Simulation summary

| Crystal | Symmetry | Case | expt. | Functional | Result |
|---|---|---|---|---|---|
| Al2ILiSe3 | Cm | - | - | r2SCAN, of the electrons alone, at long wavelengths | birefringence 0.126; refractive index 2.149 |
| S2SnSr | R-3m | - | - | r²SCAN | density 4.24 g/cm³; energy above competing phases 102 meV/atom; cohesive energy 4.12 eV/atom |
| La2O2Te | I4/mmm | temperature: 300, bands: hse06, carriers: holes, doping: 19 | - | AMSET (r2SCAN's bands fitted to HSE06's, with spin-orbit coupling) | mobility of holes at 300 K by AMSET 24 cm²/(V s); mobility of holes at 300 K by AMSET along the second-best axis 34 cm²/(V s); share of polar phonons in the pure crystal's scattering of holes at 300 K 94 %; rate at which polar phonons scatter holes in the pure crystal at 300 K 129.4 per ps; mobility with 10¹⁹ holes per cm³ at 300 K by AMSET 38 cm²/(V s); conductivity with 10¹⁹ holes per cm³ at 300 K by AMSET 62 S/cm |
| CuNaSnTe2 | P4/nmm | - | - | r2SCAN+rVV10 | density 5.81 g/cm³; energy above competing phases 45 meV/atom; cohesive energy 3.18 eV/atom |
| SrTiO3 | Ima2 | - | SrTiO3 (cubic, Pm-3m): density = 5.11 g/cm³ | r²SCAN | density 5.10 g/cm³; energy above competing phases -47 meV/atom; cohesive energy 6.45 eV/atom |
| GaSe containing 10^16.55 Ag atoms/cm³, grown at 900 °C and anion richness 1 (0 = anion-poor, 1 = anion-rich) | - | - | - | r2SCAN | log10 of the compensating charge per cm³ 16.15; log10 of the solubility per cm³ 17.74; supersaturation -0.284 eV |
| Ag3CoF6 | C2/m | - | - | r2SCAN+U | volume 15.2 Å³/atom |
| MgZn2-type Os2Zr | - | - | - | r²SCAN | magnetic moment 0.00 μB/atom |
| CRe3 | P63/mmc | - | - | PBEsol | mean linear thermal expansion at 300 K in the full quasi-harmonic approximation by PBEsol 5.4 10⁻⁶/K; share of the positive part of the expansion at 300 K that modes with a negative Grüneisen parameter cancel, by PBEsol 0.0 % |
| NaCuO2 (sodium cuprate(III)) | C2/m | - | - | r2SCAN's bands fitted to HSE06's (with spin-orbit coupling) | band gap of the bands used, in HSE06 with spin-orbit coupling 2.58 eV |
| CsICl2 (cesium dichloroiodide) | R-3m | - | - | PBEsol0 | calculated band gap 3.98 eV |
| Ge2NpPt2 | P21/c | - | - | r²SCAN | volume 18.9 Å³/atom |